Bi4AsTe3SeBr (Cm) / PBE+D3(BJ) / cell volume: 624.0 Å³ / number of formula units Z: 2
ScNbSb (I4/mmm, tetragonal) / r2SCAN / conventional cell volume (12 atoms): 254.6 Å³
Rh3ZnGa2 (P4/mmm) / HSE06 / cell volume: 80.44 Å³ / number of formula units Z: 1
K$_2$AgVS$_4$ (Fddd, orthorhombic) / vdW-DF-cx / unit-cell volume: 1617 Å³ / number of atoms in the cell: 64 / volume per atom: 25.26 Å³
La$_3$Br$_2$ (P$\bar{3}$m1, trigonal) / r²SCAN+rVV10 / unit-cell volume (5 atoms): 175.5 Å³
LaInSiGe (P3m1, trigonal) / r²SCAN+SOC / unit cell volume (Z = 2): 195.5 Å³
C$_8$H$_6$O$_4$ (P$\bar{1}$, triclinic) / rVV10 / cell volume (Z = 2): 334.3 Å³
Mg$_8$Ir$_2$Bi$_3$ (Cmmm, orthorhombic) / r2SCAN / conventional cell volume (Z = 2): 596.4 Å³
PdAu$_2$Zn$_2$ (R$\bar{3}$m, rhombohedral) / PBEsol / unit cell volume (hexagonal axes): 226.8 Å³ / number of formula units Z: 3
Hf$_4$CN$_3$ (Pm$\bar{3}$m, cubic) / r2SCAN / unit cell volume: 94.24 Å³ / number of atoms in the cell: 8
CsVO$_3$ (Pbcm, orthorhombic) / AM05 (remark: it relaxed far from the starting structure) / unit-cell volume (Z = 4): 454.4 Å³
Co2B (I4/mcm) / r²SCANh / unit cell volume (Z = 4): 103.1 Å³